crystal & method & shortest interatomic distance across the interface [Å] \\
\hline
HfSi$_2$ (010) (Cmcm)/Ge (100) (Fd$\bar{3}$m) & r2SCAN+rVV10 & 2.69 \\
Cu$_3$TaTe$_4$ (100) (P$\bar{4}$3m)/BiCuS$_2$ (001) (Pnma) & r2SCAN+rVV10 & 2.40 \\